MACE-MPA-0 (machine-learned potential) gives PdCo₃Ti₄ (space group R3̄m) a volume of the conventional unit cell (hexagonal axes) of 335.3 Å³ and a number of atoms in the cell of 24. r2SCAN meta-GGA predicts that TaTiSi (space group I4/mmm) has a volume of the conventional unit cell of 186.5 Å³, a number of formula units Z of 4 and a volume per atom of 15.55 Å³. SevenNet-0 (machine-learned potential) predicts that Ca₃PCl₃ perovskite has a volume of the conventional unit cell of 187.7 Å³ and a number of atoms in the cell of 7. HSE06 hybrid DFT gives NbLiO₂ (space group P6₃/mmc) a volume of the conventional unit cell (Z = 2) of 75.27 Å³. r2SCAN meta-GGA predicts that WTa (space group R3̄m) has a volume of the conventional unit cell (hexagonal axes, Z = 3) of 104.5 Å³. r2SCAN+rVV10 gives ZrTe2 (space group P-3m1) a volume of the conventional unit cell (Z = 1) of 93.08 Å³ and a volume per atom of 31.03 Å³. r2SCAN meta-GGA predicts that MoRh8 (space group I4/mmm) has a volume of the conventional unit cell (18 atoms) of 250.8 Å³ and a volume per atom of 13.93 Å³. DFT-LDA predicts that Y₂Ge (space group R3̄m) has a volume of the conventional unit cell (hexagonal axes, 9 atoms) of 251.4 Å³. r2SCAN meta-GGA predicts that SnCoSc (space group I4/mmm) has a volume of the conventional unit cell (12 atoms) of 228.0 Å³. r2SCAN-L predicts that PdTe₂ (space group P3̄m1) has a volume of the conventional unit cell (Z = 1) of 76.77 Å³. r2SCAN meta-GGA predicts that Nb3W3Ga2 (space group R32) has a volume of the conventional unit cell (hexagonal axes, 24 atoms) of 389.1 Å³ and a volume per atom of 16.21 Å³. MACE-MPA-0 (machine-learned potential) gives PbNa₂Br₄ (space group Cmmm) a volume of the conventional unit cell of 472.3 Å³, a number of atoms in the cell of 14 and a volume per atom of 33.73 Å³. revTPSS predicts that NiMn (space group R3̄m) (remark: doubtful) has a volume of the conventional unit cell (hexagonal axes, 6 atoms) of 61.61 Å³. r2SCAN meta-GGA predicts that Sn₂Pd₅ (space group Pnma) has a volume of the conventional unit cell (Z = 4) of 457.8 Å³. PET-MAD-S 1.6 (machine-learned potential) predicts that Ca₄N₂BrI (space group R3̄m) has a volume of the conventional unit cell (hexagonal axes, 24 atoms) of 517.6 Å³. SevenNet-l3i5 (machine-learned potential) gives Y2InO (space group R-3m) a volume of the conventional unit cell (hexagonal axes, Z = 3) of 239.7 Å³.